{"formula": "ZnBa2CuO4", "sg": "P4/mmm", "xc": "PBEsol", "unit cell volume [Å³]": 136.5, "number of atoms in the cell": 8}
{"formula": "Sr3Zr2RuO9", "sg": "P4/mmm", "xc": "PBEsol", "unit cell volume (15 atoms) [Å³]": 200.9}
{"formula": "Hf2PtS2Te2Se2", "sg": "Cm", "xc": "r²SCAN+D3(BJ)", "unit cell volume [Å³]": 458.6, "number of formula units Z": 2}
{"formula": "SnGe2S6", "sg": "C2/c", "xc": "r2SCAN", "unit cell volume [Å³]": 911.0, "number of atoms in the cell": 36, "volume per atom [Å³]": 25.31}
{"formula": "Al4N2AsSb", "sg": "Pmm2", "xc": "PBEsol", "unit cell volume [Å³]": 132.4, "number of atoms in the cell": 8, "volume per atom [Å³]": 16.55}
{"formula": "HgZnS2", "sg": "P3m1", "xc": "r2SCAN", "unit cell volume [Å³]": 90.48, "number of formula units Z": 1}
{"formula": "MoNiSi", "sg": "F-43m", "xc": "PBE", "unit cell volume [Å³]": 176.0, "number of formula units Z": 4}
{"formula": "Ag3Cu2F7", "sg": "I4/mmm", "xc": "r2SCAN", "unit cell volume [Å³]": 312.5, "number of atoms in the cell": 24}